{"compound": "YAlO3", "space_group": "Pnma", "system": "-2.4% biaxial strain in the (001) plane", "method": "HSE06+BSE", "refractive index at 589 nm with excitons": 2.039, "experiment": "unstrained YAlO3 (Pnma): refractive index 1.97 (mean index)"}
{"compound": "rhombohedral lanthanum aluminate", "method": "HSE06+BSE", "refractive index at 589 nm with excitons": 2.146, "experiment": "refractive index 2 (single crystal, at 611 nm)"}
{"compound": "BaRaPb2F8", "space_group": "P4/mmm", "method": "HSE06+BSE", "refractive index at 589 nm with excitons": 1.845}
{"compound": "Y3GaO6", "space_group": "Cmc21", "system": "+1% biaxial strain in the (001) plane", "method": "HSE06+BSE", "refractive index at 589 nm with excitons": 2.049}
{"compound": "FrGaO2", "space_group": "I-42d", "method": "HSE06+BSE", "refractive index at 589 nm with excitons": 2.009}
{"compound": "wurtzite beryllium telluride", "method": "HSE06+BSE", "refractive index at 589 nm with excitons": 2.945, "experiment": "BeTe (F-43m): refractive index 2.65 (at 589 nm)"}
{"compound": "BaSrHf2O6", "space_group": "R3", "system": "+1.5% shear strain between [0001] and [11-20]", "method": "HSE06+BSE", "refractive index at 589 nm with excitons": 2.029}
{"compound": "Cs2PdH6", "space_group": "Fm-3m", "system": "at 3 GPa", "method": "HSE06+BSE", "refractive index at 589 nm with excitons": 2.024}
{"compound": "Bi2MoO6", "space_group": "I-42m", "method": "HSE06+BSE", "refractive index at 589 nm with excitons": 2.618}
{"compound": "sphalerite (zinc sulfide)", "method": "HSE06+BSE", "refractive index at 589 nm with excitons": 2.521, "experiment": "refractive index 2.368 (sphalerite, visible)"}
{"compound": "RhC6N6H3", "space_group": "P-31m", "method": "HSE06+BSE", "refractive index at 589 nm with excitons": 1.767}